DFT results

yaroshevskite (Cu₉V₄O₁₈Cl₂)
functional: r²SCAN+U
computed direct band gap: 1.34 eV

rhombohedral barium titanium oxide
functional: HSE06
computed direct band gap: 4.33 eV
computed band gap including spin-orbit coupling: 3.95 eV
measured: BaTiO3 (tetragonal, P4mm): smallest direct gap = 3.05 eV (single crystal, 298 K, from k^2 extrapolation, optical absorption edge), band gap = 3.2 eV

Li₄CrPaO₆ (space group C2)
functional: HSE06
computed direct band gap: 4.71 eV
computed band gap including spin-orbit coupling: 4.60 eV

C26H24Cl2N8NiO10S2 (space group P-1)
functional: HSE06
computed direct band gap: 3.53 eV

Cu2C5NH4SCl (space group Pc)
functional: HSE06
computed direct band gap: 3.02 eV
computed band gap including spin-orbit coupling: 2.58 eV

CoMn₂SiO₄ (space group Cm)
functional: HSE06
computed direct band gap: 1.69 eV

BaZr4N6 (space group Cmcm)
functional: HSE06
computed direct band gap: 1.26 eV
computed band gap including spin-orbit coupling: 1.25 eV

K3TmV2O8 (space group P-3m1)
functional: HSE06
remark: 4f levels left out
computed direct band gap: 5.09 eV